FeRh₂Se₄ (space group C2/m, no. 12) / r2SCAN+rVV10 / conventional cell volume (14 atoms): 262.4 Å³
vacancy-ordered double perovskite K₂PtBr₆ / PBE / unit cell volume: 1181 Å³ / number of atoms in the cell: 36 / volume per atom: 32.80 Å³